Within DFT-PBEsol, TaW<sub>2</sub> (Fmmm) is found to have a volume of the unit cell of 194.9 Å³ and a number of formula units Z of 4. Sn<sub>5</sub>MgO<sub>6</sub> (P4mm) was studied in rev-vdW-DF2, where its volume of the unit cell equals 215.1 Å³ and its number of formula units Z equals 1. TaGe2 (P6222) was studied in SevenNet-0 (machine-learned potential), where its conventional cell volume equals 147.7 Å³, its number of atoms in the cell equals 9 and its volume per atom equals 16.42 Å³. Within DFT-r2SCAN, Ti<sub>3</sub>NiPd<sub>3</sub>As<sub>4</sub> (Pm) is found to have a unit-cell volume (11 atoms) of 177.4 Å³. Within DFT-r2SCAN, wurtzite GeSi (P63mc) is found to have a volume of the unit cell (4 atoms) of 85.20 Å³. Within SevenNet-0 (machine-learned potential), Sn4SSeTe2 (C2/m) is found to have a unit cell volume of 470.4 Å³ and a number of atoms in the cell of 16. AgIn<sub>2</sub>S<sub>3</sub>Cl (R-3m) was studied in r2SCAN+rVV10, where its cell volume (hexagonal axes, Z = 6) equals 963.5 Å³. PdIn<sub>2</sub> (I4/mcm) was studied in DFT-PBEsol, where its conventional cell volume equals 240.5 Å³ and its number of formula units Z equals 4.